First-principles data

CaYCu2Ge2 (P-3m1), (11-20) slab, 6.3 Å thin film; WC (remark: doubtful: it includes the strain energy of another functional's geometry); surface energy: 1.55 J/m2
LaPdAg2 (I4/mmm), (112) slab; r2SCAN; surface energy: 0.83 J/m2
B20 cobalt monosilicide (P213), (100) slab, non-spin-polarized; r2SCAN; surface energy: 2.11 J/m2
Zr3TiO8 (P1), (11-1) slab; r2SCAN; surface energy: 1.18 J/m2
GaAl2N3 (P31m), (10-10) surface, 4.7 Å film; r2SCAN; surface energy: 2.36 J/m2
Mg8Ni15RhO24 (Cmm2), (010) slab; r²SCAN+U; surface energy: 1.01 J/m2
PtCu2 (P-3m1), (10-10) slab, 6.9 Å thin film; MEAM (force field); surface energy: 1.64 J/m2
Mg2CoRh5B2 (P4/mbm), (311) slab; r2SCAN; surface energy: 2.18 J/m2
Ti2S3 (C2/m), (131) surface, ending in Ti2S3 over Ti2S3; r2SCAN; surface energy: 0.49 J/m2
Sc3GaN (Pm-3m), (111) slab, terminated by half a plane of N over Sc3Ga; r2SCAN; surface energy: 1.95 J/m2
YNi4P2 (P42/mnm), (001) slab, 3.6 Å thin film; SevenNet-l3i5 (machine-learned potential); surface energy: 1.58 J/m2
Nb4CrSi3 (I4/mcm), (001) surface, no spin; PBEsol; surface energy: 2.59 J/m2
TaW2Mo2 (I4/mmm), (103) slab; r2SCAN; surface energy: 3.66 J/m2
Ca4Sn3Ge (Pmm2), (001) surface; r2SCAN; surface energy: 0.44 J/m2
Sr4CaS5 (I4/mmm), (100) slab, 4.2 Å thin film; r²SCAN+rVV10; surface energy: 0.88 J/m2
SrZnO2 (Pnma), (001) surface, ending in O over SrZn; r2SCAN; surface energy: 1.17 J/m2